PBE gives Li3As (space group P63/mmc) an electron effective mass m* of 0.29 m0.